Simulation summary

| compound | symmetry | functional | net magnetisation [μB per formula unit] |
|---|---|---|---|
| Cs2NaNbS4 | I-42m | r2SCAN+rVV10 | 0.00 |
| Tl2HfCl6 | Fm-3m | r2SCAN+rVV10 | 0.00 |
| MnMo2N3 | P63/mmc | DFT (r2SCAN) | 0.00 |
| Sb2SiS5 | P1 | r2SCAN+rVV10 | 0.00 |